Computed values

## CeCoGeH (No. 129)
r²SCAN results
mean Bader charge (Ce): 1.60 e
mean Bader charge (Co): -0.22 e
mean Bader charge (Ge): -0.71 e
mean Bader charge (H): -0.67 e

## Fe2RhPd (No. 123)
r²SCAN results
colour CIELAB (L*): 82
colour CIELAB (a*): -2
colour CIELAB (b*): -1
colour CIELAB (C*): 2

## ordered Ba0.8Ca0.2Zn (No. 123)
r²SCAN results
field gradient Vzz (Ca): 3.00 ×10²¹ V/m²
field gradient's asymmetry (Ca): 0.00
quadrupole coupling size (Ca): 2.96 MHz
highest NQR line (Ca): 0.633 MHz

## Fm-3m TiC(100) covered by I41md NbP(001)
r2SCAN+rVV10 results
shortest distance across: 2.14 Å

## K2PdS2 (No. 36)
r²SCAN results
remark: without LO-TO splitting
top optical phonon: 325 cm⁻¹

## Y2Sc2AlN5 (No. 160), uniaxial [1-100] strain of -2%
PET-OMAD-S+D3(BJ) (machine-learned potential) results
lowest optical phonon at the zone centre (negative if imaginary): 105.9 cm⁻¹

## Pt6AgSn (P4/mmm), neutral Pt-on-Sn antisite, 32-atom cell
HSE06 results
density of states within about 0.4 eV of the Fermi level: 0.700 states/eV per atom

## Cu2HgSnTe4 (No. 121)
r²SCAN results
bulk modulus: 49 GPa

## NiCuN (No. 129), pressure: 12 GPa
r2SCAN-L results
density of states within about 0.2 eV of the Fermi level: 0.505 states/eV per atom

## Mg14AlSn (Amm2)
r²SCAN results
width of hyperbolic range: 0.00 eV
mean interband ε2 from 800 to 2500 nm: 86

## (011) Sc5AsS4 surface (No. 71), outermost layer a half layer of Sc, subsurface S, Sc, S, Sc and As
r²SCAN results
surface energy: 0.95 J/m²

## ordered InI0.25Br0.25Cl0.5 (No. 10)
r2SCAN+rVV10 results
field gradient Vzz (I): 11.2 ×10²¹ V/m²
field gradient's asymmetry (I): 0.89
quadrupole coupling size (I): 186 MHz
highest NQR line (I): 50.1 MHz
field gradient Vzz (Br): -8.07 ×10²¹ V/m²
field gradient's asymmetry (Br): 0.71

## (001) LaMnCuGe2 surface (No. 119), outermost layer a half layer of La, subsurface Ge
r²SCAN results
work function: 2.46 eV

## Hf4C2BiSe (No. 187)
r²SCAN results
states at the Fermi level per eV per atom of its element (Hf 5d): 0.37
states at the Fermi level per eV per atom of its element (C 2p): 0.052
states at the Fermi level per eV per atom of its element (Bi 6s): 0.018
states at the Fermi level per eV per atom of its element (Bi 6p): 0.51
states at the Fermi level per eV per atom of its element (Se 4p): 0.031

## HfNiIr2 (No. 123)
r²SCAN results
elastic constant (C11): 406 GPa
elastic constant (C12): 170 GPa
elastic constant (C13): 207 GPa
elastic constant (C33): 383 GPa
elastic constant (C44): 170 GPa
elastic constant (C66): 179 GPa

## CaAg2GaF8 (P2/m)
r2SCAN + spin-orbit coupling results
spin magnetisation: 0.07 T

## HfIrSi (Pnma)
r²SCAN results
shear modulus: 124 GPa
Young's modulus: 314 GPa
Poisson ratio: 0.27
density: 14.1 g/cm³
hydrostatic bulk modulus: 227 GPa
universal anisotropy index: 0.09

## ThGeSe (No. 139)
r²SCAN results
shear modulus: 56.4 GPa
Young's modulus: 141 GPa
Poisson ratio: 0.25
density: 8.76 g/cm³
hydrostatic bulk modulus: 94.4 GPa
universal anisotropy index: 0.06
lab value: ThGeSe (P4/nmm): density = 8.75 g/cm³ (experimental density)

## Au3InSb (No. 187)
WC results
energy of formation: 0.02 eV per atom

## (02-21) ThHf2Fe9 surface (No. 166)
r²SCAN results
surface energy: 2.25 J/m²

## Ni15GaGe4 (No. 123)
r²SCAN results
mean Bader charge (Ni): -0.09 e
mean Bader charge (Ga): 0.46 e
mean Bader charge (Ge): 0.22 e

## Sc2IrPd3Si4 (No. 115)
r²SCAN results
electrons per atom (filled shells, Si 3p): 3.0
band centre from the Fermi level (filled shells, Si 3p): -4.14 eV

## Cr2NiIr2 (No. 12)
r²SCAN results
elastic constant (C11): 370 GPa
elastic constant (C12): 172 GPa
elastic constant (C13): 120 GPa
elastic constant (C22): 322 GPa
elastic constant (C23): 153 GPa
elastic constant (C33): 386 GPa

## Cs2Li3GaO4 (No. 72)
r²SCAN results
bulk modulus: 52 GPa

## CuRhGeS4 (Imma), at 600 K
r²SCAN results
lattice thermal conductivity within one 100 nm grain (a): 3.0 W/(m K)
lattice thermal conductivity within one 100 nm grain (b): 3.3 W/(m K)
lattice thermal conductivity within one 100 nm grain (c): 3.2 W/(m K)

## SbTeSe3 (P21/m)
r2SCAN+rVV10 results
calculated band gap: 0.00 eV

## Ba5Er8Zn4O21 (No. 87)
r2SCAN shifted to the HSE06 gap results
remark: 4f levels left out
onset of direct absorption at 1 per μm: 5.50 eV
calculated onset above band gap: 0.57 eV
onset of direct absorption at 10 per μm: 6.07 eV
direct absorption at 589 nm: 0.00 per μm
efficiency of an ideal solar cell 0.5 μm thick by direct absorption: 0.0 %

## AgGeF6 (No. 2)
r²SCAN results
energy above hull: 0.0 meV/atom
cohesive energy: 3.65 eV/atom
density: 4.72 g/cm³

## fluorite-type PbF2(110) with an Ir(111) overlayer
r2SCAN+rVV10 results
spacing: 2.28 Å

## Ta2MoFe (No. 123)
r²SCAN results
sizes of spin moments (with spin-orbit coupling, Fe): 1.50 μB

## CoNiSn2 (No. 11)
GGA-PBEsol results
lowest optical phonon at the zone centre (negative if imaginary): 69.83 cm⁻¹

## RhPdNi2Ge2 (No. 99)
MACE-MPA-0 (machine-learned potential) results
volume: 13.6 Å³ per atom